Calculated properties

| formula | space group | observed | method | result |
|---|---|---|---|---|
| MgZnHfO4 | Imma | - | DFT-r2SCAN | convex hull distance ΔE_hull 59 meV atom⁻¹; energy of cohesion 5.87 eV/atom; density 6.78 g cm⁻³; heat of formation with spin-orbit effects included -2.886 eV/atom |
| RaTeF | C2/m, monoclinic | - | r²SCAN+rVV10 | convex hull distance ΔE_hull 17 meV atom⁻¹; energy of cohesion 4.42 eV/atom; density 6.98 g cm⁻³; heat of formation with spin-orbit effects included -2.727 eV/atom |
| CsSnBr3 | P4/mbm | - | r²SCAN+rVV10 | convex hull distance ΔE_hull 1 meV atom⁻¹; energy of cohesion 3.09 eV/atom; density 4.29 g cm⁻³; heat of formation with spin-orbit effects included -1.347 eV/atom |
| V3Sn2Cr3Li4O16 | P1, triclinic | - | r²SCAN+U | convex hull distance ΔE_hull 10 meV atom⁻¹; density 4.81 g cm⁻³; heat of formation with spin-orbit effects included -2.342 eV/atom |
| PuCaBa2O6 | C2/m, monoclinic | - | r²SCAN+U | convex hull distance ΔE_hull 0.0 meV atom⁻¹; density 6.75 g cm⁻³ |
| Fe2Sr2As2N | C2/m, monoclinic | - | DFT-r2SCAN | convex hull distance ΔE_hull 0.0 meV atom⁻¹; energy of cohesion 4.24 eV/atom; density 5.40 g cm⁻³ |
| CrAlNiO4 | P41, tetragonal | - | r²SCAN+U | convex hull distance ΔE_hull 35 meV atom⁻¹; density 4.85 g cm⁻³ |
| TaCaRbS4 | P21/m, monoclinic | - | r²SCAN+rVV10 | convex hull distance ΔE_hull 32 meV atom⁻¹; energy of cohesion 5.01 eV/atom; density 3.68 g cm⁻³; heat of formation with spin-orbit effects included -1.627 eV/atom |
| GaPtNb | F-43m, cubic | - | DFT-r2SCAN | convex hull distance ΔE_hull 0.0 meV atom⁻¹; energy of cohesion 5.71 eV/atom; density 10.85 g cm⁻³; heat of formation with spin-orbit effects included -0.728 eV/atom |
| Li2MnI4 | I-42m | - | r²SCAN+U+rVV10 | convex hull distance ΔE_hull 53 meV atom⁻¹; density 3.88 g cm⁻³; heat of formation with spin-orbit effects included -1.075 eV/atom |
| Zn3Ce | Cmcm, orthorhombic | - | DFT-r2SCAN | convex hull distance ΔE_hull 7 meV atom⁻¹; energy of cohesion 2.43 eV/atom; density 7.25 g cm⁻³ |
| Fr2HF4 | P4/mmm, tetragonal | - | DFT-r2SCAN | convex hull distance ΔE_hull 18 meV atom⁻¹; density 5.52 g cm⁻³; heat of formation with spin-orbit effects included -2.187 eV/atom |
| Cs3La3HfS8 | R-3m | - | r²SCAN+rVV10 | convex hull distance ΔE_hull 40 meV atom⁻¹; energy of cohesion 5.19 eV/atom; density 4.25 g cm⁻³; heat of formation with spin-orbit effects included -2.105 eV/atom |
| SnCdNa2Se2S2 | C2, monoclinic | - | r²SCAN+rVV10 | convex hull distance ΔE_hull 36 meV atom⁻¹; energy of cohesion 3.24 eV/atom; density 4.26 g cm⁻³; heat of formation with spin-orbit effects included -0.908 eV/atom |
| IrZnF6 | P-31c, trigonal | - | DFT-r2SCAN | convex hull distance ΔE_hull 6 meV atom⁻¹; energy of cohesion 3.74 eV/atom; density 6.29 g cm⁻³; heat of formation with spin-orbit effects included -2.039 eV/atom; atomisation energy per atom including spin-orbit effects 3.68 eV/atom |
| BeLi2SiO4 | C2221, orthorhombic | BeLi2SiO4 (liberite, Pc): density = 2.69 g/cm³ | DFT-r2SCAN | convex hull distance ΔE_hull 7 meV atom⁻¹; energy of cohesion 5.70 eV/atom; density 2.65 g cm⁻³ |
| Bi5LaO9 | Cm, monoclinic | - | DFT-r2SCAN | convex hull distance ΔE_hull 77 meV atom⁻¹; energy of cohesion 4.36 eV/atom; density 8.62 g cm⁻³; heat of formation with spin-orbit effects included -1.494 eV/atom |
| Rh3RbS5 | C2/m, monoclinic | - | DFT-r2SCAN | convex hull distance ΔE_hull 0.0 meV atom⁻¹; energy of cohesion 4.29 eV/atom; density 5.28 g cm⁻³ |
| C13H10I2N2O | C2/c, monoclinic | - | r²SCAN+rVV10 | convex hull distance ΔE_hull 269 meV atom⁻¹; energy of cohesion 5.02 eV/atom; density 2.39 g cm⁻³; heat of formation with spin-orbit effects included -0.058 eV/atom |
| Sr4SBr6 | P42/nmc, tetragonal | - | r²SCAN+rVV10 | convex hull distance ΔE_hull 45 meV atom⁻¹; energy of cohesion 4.19 eV/atom; density 3.86 g cm⁻³ |
| RhCu3K2F12 | C2, monoclinic | - | DFT-r2SCAN | convex hull distance ΔE_hull 31 meV atom⁻¹; energy of cohesion 3.75 eV/atom; density 3.65 g cm⁻³ |
| Tl2CaCdF6 | P4/mmm | - | DFT-r2SCAN | convex hull distance ΔE_hull 25 meV atom⁻¹; energy of cohesion 4.01 eV/atom; density 6.47 g cm⁻³; heat of formation with spin-orbit effects included -2.713 eV/atom |
| CrTl2CsCl6 | P21/c, monoclinic | - | r²SCAN+U+rVV10 | convex hull distance ΔE_hull 49 meV atom⁻¹; density 4.56 g cm⁻³; heat of formation with spin-orbit effects included -1.460 eV/atom |
| NaCmTe2 | R-3m, rhombohedral | - | r²SCAN+rVV10 | convex hull distance ΔE_hull 0.0 meV atom⁻¹; energy of cohesion 4.05 eV/atom; density 6.79 g cm⁻³; total magnetic moment 0.00 μB per formula unit; heat of formation with spin-orbit effects included -1.461 eV/atom |
| Hg3Br5F | P-1, triclinic | - | r²SCAN+rVV10 | convex hull distance ΔE_hull 49 meV atom⁻¹; energy of cohesion 1.85 eV/atom; density 6.37 g cm⁻³; heat of formation with spin-orbit effects included -0.673 eV/atom |
| YRbSe2 | R-3m, rhombohedral | - | r²SCAN+rVV10 | convex hull distance ΔE_hull 0.0 meV atom⁻¹; energy of cohesion 4.69 eV/atom; density 4.57 g cm⁻³ |
| NH4HF2 | Pmna, orthorhombic | density = 1.5 g/cm³ (solid, 298 K) | r²SCAN+rVV10 | convex hull distance ΔE_hull 0.0 meV atom⁻¹; energy of cohesion 3.46 eV/atom; density 1.61 g cm⁻³ |
| Sr2MgAs2 | Cmc21 | - | r²SCAN+rVV10 | convex hull distance ΔE_hull 0.0 meV atom⁻¹; energy of cohesion 3.65 eV/atom; density 4.07 g cm⁻³ |
| BiLaBa2O6 | I4/m, tetragonal | - | DFT-r2SCAN | convex hull distance ΔE_hull 0.0 meV atom⁻¹; energy of cohesion 5.33 eV/atom; density 7.00 g cm⁻³; heat of formation with spin-orbit effects included -2.550 eV/atom |
| RbInBiH | R3m | - | r²SCAN+rVV10 | convex hull distance ΔE_hull 10 meV atom⁻¹; energy of cohesion 2.40 eV/atom; density 5.40 g cm⁻³; heat of formation with spin-orbit effects included -0.300 eV/atom |
| LiCu2BP2O10H2 | P212121, orthorhombic | LiCu2BP2O10H2 (monoclinic): density = 3.528 g/cm³ (single crystal, X-ray density) | DFT-r2SCAN | convex hull distance ΔE_hull 0.0 meV atom⁻¹; energy of cohesion 4.97 eV/atom; density 3.33 g cm⁻³ |
| ordered K1.5Na0.5AgAs | Pm, monoclinic | - | r²SCAN+rVV10 | convex hull distance ΔE_hull 18 meV atom⁻¹; energy of cohesion 2.50 eV/atom; density 3.81 g cm⁻³ |